{"compound": "Sc2Rh2Zn", "space_group": "C2/c", "method": "DFT-r2SCAN", "plasma frequency [eV]": 3.09, "vF,rms [×10⁵ m/s]": 3.36, "ρλ [×10⁻¹⁶ Ω m²]": 18.6, "minimum plasma energy ħω_p [eV]": 2.60, "largest principal value of ωp [eV]": 3.43, "resistivity–mean free path product along the best axis [×10⁻¹⁶ Ω m²]": 15.1}